DFT results

At the r2SCAN level, Rb4SSe (P4/mmm) (-0.5% biaxial strain in the (001) plane) shows a strain energy Es of 0.194 meV atom⁻¹ and an average in-plane stress (tensile positive) of -0.151 GPa.
At the PBEsol level, InCuSrS3 (No. 63) (-1.5% axial strain in the [001] direction) shows a strain energy Es of 1.082 meV atom⁻¹ and a uniaxial normal stress (compression negative) of -1.077 GPa.
According to PET-OMat-S (machine-learned potential), Sc5SiSeS3 (No. 8) (-3.6% biaxial (010) strain at constant perpendicular cell length) has a strain energy Es of 40.52 meV atom⁻¹ and an average in-plane stress (tensile positive) of -10.58 GPa.
According to r2SCAN, zinc-blende BP (-1% axial strain in the [110] direction) has a strain energy Es of 1.486 meV atom⁻¹ and a uniaxial normal stress (compression negative) of -4.116 GPa.
At the MACE-MPA-0 (machine-learned potential) level, Al3Ti9C2N (No. 164) (-3.6% biaxial (10-10) strain at constant perpendicular cell length) shows a strain energy Es of 49.08 meV atom⁻¹ and an average in-plane stress (tensile positive) of -17.29 GPa.
At the r2SCAN+rVV10 level, SnGeSeTe (No. 11) (+1% axial strain in the [010] direction) shows a strain energy Es of 0.432 meV atom⁻¹ and a uniaxial normal stress (compression negative) of 0.514 GPa.
According to PET-MAD-S 1.6 (machine-learned potential), Al2Ga2AsSb3 (No. 156) (+1% equibiaxial strain in (11-20)) has a strain energy Es of 1.941 meV atom⁻¹ and an average in-plane stress (tensile positive) of 1.104 GPa.
At the MACE-MPA-0 (machine-learned potential) level, zircon-type YbAsO4 (uniaxially strained by +3% along [001], zero transverse strain) shows a strain energy Es of 7.133 meV atom⁻¹ and a uniaxial normal stress (compression negative) of 5.078 GPa.
According to SCAN, B3N2As (No. 119) (+2.25% axial strain in the [110] direction) has a strain energy Es of 5.847 meV atom⁻¹ and a uniaxial normal stress (compression negative) of 10.55 GPa.
According to r2SCAN, Sn4Ge4SeSTe6 (Pm) (-1% biaxial strain in the (001) plane) has a strain energy Es of 1.401 meV atom⁻¹ and an average in-plane stress (tensile positive) of -0.749 GPa.
According to PBEsol, In4Al2P3Sb2As (R3) (-0.75% biaxial strain in the (10-10) plane) has a strain energy Es of 1.012 meV atom⁻¹ and an average in-plane stress (tensile positive) of -0.814 GPa.
At the PET-MAD-S 1.6+D3(BJ) (machine-learned potential) level, Cu2ZnSiS4 (Pc) (+0.75% biaxial strain in the (001) plane) shows a strain energy Es of 0.947 meV atom⁻¹ and an average in-plane stress (tensile positive) of 1.120 GPa.
According to PBEsol, BeO (No. 87) (+4.5% biaxial (001) strain at constant perpendicular cell length) has a strain energy Es of 38.24 meV atom⁻¹ and an average in-plane stress (tensile positive) of 15.66 GPa.
At the PBEsol level, Tl2HgSiSe4 (I-42m) (+2.4% shear strain between [110] and [001]) shows a strain energy Es of 0.396 meV atom⁻¹ and a stress in shear of 0.204 GPa.
At the MACE-MPA-0 (machine-learned potential) level, Li2MgSiTe4 (No. 121) (-1% axial strain in the [100] direction) shows a strain energy Es of 0.201 meV atom⁻¹ and a uniaxial normal stress (compression negative) of -0.205 GPa.
At the PBEsol level, NaScAs2O7 (C2) (-1% biaxial strain in the (001) plane) shows a strain energy Es of 1.136 meV atom⁻¹ and an average in-plane stress (tensile positive) of -1.230 GPa.
According to PET-MAD-S 1.6 (machine-learned potential), stannite Cu2CdSiTe4 (I-42m) (-3% uniaxial strain along [100]) has a strain energy Es of 2.761 meV atom⁻¹ and a uniaxial normal stress (compression negative) of -1.010 GPa.
At the Stillinger-Weber (force field) level, zinc-blende CdS (F-43m) (-0.5% uniaxial strain along [001]) shows a strain energy Es of 0.172 meV atom⁻¹ and a uniaxial normal stress (compression negative) of -0.443 GPa.
According to MACE-MPA-0 (machine-learned potential), Mn3Si (Fm-3m) (+1% uniaxial strain along [111]) has a strain energy Es of 0.973 meV atom⁻¹ and a uniaxial normal stress (compression negative) of 2.846 GPa.
At the r2SCAN level, ZnSrO2 (No. 166) (+2% equibiaxial strain in (10-10)) shows a strain energy Es of 6.451 meV atom⁻¹ and an average in-plane stress (tensile positive) of 2.737 GPa.
According to r2SCAN, GaAlBaB2O7 (No. 146) (+2.4% axial strain in the [11-20] direction) has a strain energy Es of 3.130 meV atom⁻¹ and a uniaxial normal stress (compression negative) of 2.941 GPa.
According to CHGNet 0.3.0 (machine-learned potential), VNiO4 (No. 74) (+2.4% equibiaxial strain in (001)) has a strain energy Es of 7.430 meV atom⁻¹ and an average in-plane stress (tensile positive) of 4.709 GPa.
At the PET-OMAD-S (machine-learned potential) level, chalcopyrite CuInSe2 (I-42d) (+1.8% shear strain between [001] and [100]) shows a strain energy Es of 0.769 meV atom⁻¹ and a stress in shear of 0.553 GPa.
According to PET-OMat-S (machine-learned potential), Ni2Pd2CoMn (No. 10) (+1.5% axial strain in the [010] direction) has a strain energy Es of 1.299 meV atom⁻¹ and a uniaxial normal stress (compression negative) of 2.008 GPa.
According to PBEsol, In7P3As3Sb (Imm2) (+1.12% shear strain between [100] and [001]) has a strain energy Es of 0.382 meV atom⁻¹ and a stress in shear of 0.395 GPa.
At the PBEsol level, Al2PAs (No. 115) (-2% equibiaxial strain in (110)) shows a strain energy Es of 6.627 meV atom⁻¹ and an average in-plane stress (tensile positive) of -2.493 GPa.
According to SevenNet-l3i5+D3(BJ) (machine-learned potential), SiP (No. 160) (+1% axial strain in the [1-100] direction) has a strain energy Es of 0.764 meV atom⁻¹ and a uniaxial normal stress (compression negative) of 1.253 GPa.
According to SevenNet-l3i5 (machine-learned potential), eta-Sn4Au (No. 68) (+1.6% biaxial (010) strain at constant perpendicular cell length) has a strain energy Es of 3.328 meV atom⁻¹ and an average in-plane stress (tensile positive) of 1.193 GPa.
According to r2SCAN, kesterite SnZnCu2Se4 (No. 82) (+4.5% [110]/[001] shear strain) has a strain energy Es of 5.454 meV atom⁻¹ and a stress in shear of 1.675 GPa.
At the SCAN+rVV10 level, CaSrS2 (No. 166) (+2% equibiaxial strain in (10-10)) shows a strain energy Es of 7.457 meV atom⁻¹ and an average in-plane stress (tensile positive) of 2.271 GPa.
According to PBEsol, AlInSb2 (No. 115) (-1% equibiaxial strain in (001)) has a strain energy Es of 1.576 meV atom⁻¹ and an average in-plane stress (tensile positive) of -0.715 GPa.
At the PET-MAD-S 1.6 (machine-learned potential) level, hexagonal WC (P-6m2) (-0.75% biaxial strain in the (11-20) plane) shows a strain energy Es of 2.921 meV atom⁻¹ and an average in-plane stress (tensile positive) of -5.922 GPa.